| Crystal | Space group | Functional | Remark | Result |
|---|---|---|---|---|
| VW8 | I4/mmm | PET-OMat-S (machine-learned potential) | - | volume of the unit cell 285.5 Å³; number of atoms in the cell 18 |
| CaNiF6 (calcium nickel fluoride) | R-3, #148 | DFT (r2SCAN) | - | volume of the unit cell (hexagonal axes) 303.9 Å³; number of formula units Z 3 |
| Sc2In2Sb3F3 | C2, #5 | DFT (PBEsol) | doubtful: it relaxed to a cell whose proportions differ from the given one's by over 8% | cell volume V (20 atoms) 495.0 Å³ |
| KCuMoS4 (potassium copper molybdenum sulfide) | I-4, #82 | DFT (r2SCAN) | - | unit cell volume 349.7 Å³; number of atoms in the cell 14 |